{"compound": "orthorhombic Hf₂ZrAu₃Ag₃Zn₃", "space_group": "Imm2", "method": "r²SCAN", "cell volume V (Z = 2) [Å³]": 418.1, "volume per atom [Å³]": 17.42}
{"compound": "orthorhombic Ag₂GeTe₂Se", "space_group": "Cmc2₁", "method": "r2SCAN+rVV10", "cell volume V (Z = 4) [Å³]": 691.2}
{"compound": "orthorhombic Cu₂S (cuprous sulfide)", "space_group": "Pnma", "method": "r²SCAN", "cell volume V (Z = 4) [Å³]": 181.7}
{"compound": "tetragonal ScInN₂", "space_group": "P4/mmm", "method": "PET-OMat-S (machine-learned potential)", "cell volume V [Å³]": 49.30, "number of formula units Z": 1, "volume per atom [Å³]": 12.33}
{"compound": "cubic KRhSn", "space_group": "P2₁3", "method": "r²SCAN", "cell volume V [Å³]": 353.3, "number of atoms in the cell": 12}
{"compound": "rhombohedral WSeTe", "space_group": "R3m", "method": "rev-vdW-DF2", "cell volume V (hexagonal axes, 9 atoms) [Å³]": 207.2}
{"compound": "monoclinic CsCuZnTiSe₄", "space_group": "P2", "method": "HSEsol", "cell volume V [Å³]": 245.8, "number of formula units Z": 1}
{"compound": "tetragonal Ti₃Zn₂In", "space_group": "P4/mmm", "method": "HSE06", "cell volume V [Å³]": 99.42, "number of atoms in the cell": 6, "volume per atom [Å³]": 16.57}
{"compound": "cubic La₂IrRh", "space_group": "Fm3̄m", "method": "r2SCAN+D3(BJ)-ATM", "cell volume V (Z = 4) [Å³]": 363.3, "volume per atom [Å³]": 22.71}
{"compound": "monoclinic In₂Ga₂TeSeS₂", "space_group": "Cm", "method": "LDA", "cell volume V [Å³]": 413.9, "number of formula units Z": 2}
{"compound": "tetragonal Ca₂CuNiGe₂", "space_group": "P4̄m2", "method": "HISS", "cell volume V (6 atoms) [Å³]": 118.1}
{"compound": "orthorhombic Y₂WRuB₄", "space_group": "Pmn2₁", "method": "r²SCAN", "cell volume V [Å³]": 204.5, "number of formula units Z": 2}